First-principles data

Calculations on KCoAsO4 [R-3] with r²SCAN+U yield a magnetic moment of 0.00 μB/formula unit.

Calculations on Rb3GdSc2O6 [C2/m] with r²SCAN (remark: the magnetic order is undecided) yield a total magnetic moment per formula unit of 7.00 μB.

Calculations on MnFe2Se4 [I222] with r²SCAN yield a net magnetic moment of 0.00 μB per formula unit.

With r²SCAN, we obtain for CaSiTeO6 [P6322] a magnetic moment of 0.00 μB/formula unit.